Simulation summary

When Hf2Nb2CN2 in Imm2 is calculated with DFT (r2SCAN), the volume of the conventional unit cell is 180.0 Å³, the number of atoms in the cell is 14 and the volume per atom is 12.86 Å³.
We ran DFT (LDA) on TiTaV2Ge2 in P4mm and found that its volume of the conventional unit cell (Z = 1) is 87.11 Å³.
When antiperovskite Ti₃TlC is calculated with DFT (r2SCAN), the volume of the conventional unit cell (Z = 1) is 76.35 Å³ and the volume per atom is 15.27 Å³.
We ran DFT (r2SCAN) on Ta₂AgAl₅ in P4/mmm, tetragonal and found that its volume of the conventional unit cell is 130.0 Å³, its number of atoms in the cell is 8 and its volume per atom is 16.25 Å³.
We ran hybrid DFT (HSE06) on CrPt5 in P4/mmm and found that its volume of the conventional unit cell is 90.18 Å³, its number of formula units Z is 1 and its volume per atom is 15.03 Å³.
When zinc-blende BP is calculated with DFT-PBEsol, the volume of the conventional unit cell is 92.41 Å³ and the number of formula units Z is 4.
When Fe₈Al₃ in C2/m, monoclinic is calculated with DFT (r2SCAN), the volume of the conventional unit cell (Z = 2) is 269.9 Å³.
When BaZrN₂ in I-42d, tetragonal is calculated with PET-MAD-S 1.6 (machine-learned potential), the volume of the conventional unit cell (16 atoms) is 309.5 Å³.
We ran DFT (r2SCAN) on TaNbGe₂As₂ in P4mm, tetragonal and found that its volume of the conventional unit cell (6 atoms) is 101.8 Å³ and its volume per atom is 16.97 Å³.
When rock-salt PbSe in Fm-3m, cubic is calculated with DFT (LDA), the volume of the conventional unit cell is 223.5 Å³ and the number of atoms in the cell is 8.
When VCu₃ in Pmmn, orthorhombic is calculated with PET-OMat-S (machine-learned potential), the volume of the conventional unit cell is 97.95 Å³ and the number of atoms in the cell is 8.
When MgAl₂TeSe₃ in Pnma, orthorhombic is calculated with r²SCAN+rVV10, the volume of the conventional unit cell (28 atoms) is 668.4 Å³ and the volume per atom is 23.87 Å³.
When Ag5Cu2Au in Pmm2 is calculated with EAM (force field), the volume of the conventional unit cell (8 atoms) is 127.5 Å³.
When C₈H₈OS₂ in P-1, triclinic is calculated with rVV10 (remark: doubtful: the cell isn't fully relaxed), the volume of the conventional unit cell (38 atoms) is 388.1 Å³ and the volume per atom is 10.21 Å³.
We ran DFT (r2SCAN) on BAs in P42/mnm and found that its volume of the conventional unit cell is 115.8 Å³ and its number of atoms in the cell is 8.
When BaSrAgB₂S₆ in Cm, monoclinic is calculated with PET-OMAD-S (machine-learned potential), the volume of the conventional unit cell (22 atoms) is 472.4 Å³.